Simulation summary

| Compound | Method | Interface energy [J/m²] |
|---|---|---|
| HfNi₂Ga/6H-SiC (0001) | r2SCAN | 1.40 |
| VNi₂/diamond (100) | r2SCAN | 3.24 |
| Ti₅Si₃/Si (111), with Pd segregation | r2SCAN | 0.64 |
| Au3Zn on GaP(110) | r2SCAN | 0.77 |
| Cu/GaN (0001̄) | r2SCAN | 1.87 |
| Ta on CdSe(10-10) | r2SCAN | 0.29 |
| ScRe₂/6H-SiC (0001) | r2SCAN | 0.98 |
| RhPb2 on 6H-SiC(000-1) | r2SCAN | 1.06 |
| Tl/GaN (101̄0) | r2SCAN | 1.55 |
| PdSb/ZnO (0001̄) | r2SCAN | 1.14 |
| Li/GaSb (100) | r2SCAN | -2.93 |
| Ho/GaP (110) | r2SCAN | -3.41 |
| V3Pd on ZnO(0001) | r2SCAN | -0.92 |
| Y3Si5 on Si(110), with segregated Ir | r2SCAN | 0.28 |
| YCu₅/InGaAs₂ (001) | r2SCAN | -0.09 |
| Ta/N-terminated diamond (100) | r2SCAN | 1.49 |
| AuCu/InAlAs₂ (001) | r2SCAN | 0.56 |
| ReSi on Si(001), with segregated Ti | r2SCAN | 1.00 |
| La₅Si₃/GaAs (100) | r2SCAN | -1.64 |
| ScZn₁₂/GaAs (110) | r2SCAN | 0.62 |
| Pt₂Si/AlP (110) | r2SCAN | 0.50 |
| Ni₃B/Ge (100) | r2SCAN | 0.66 |
| NbCr₂/Ge (110) | r2SCAN | 0.37 |
| Sc₅Sn₃/AlGaAs₂ (001) | r2SCAN | -0.52 |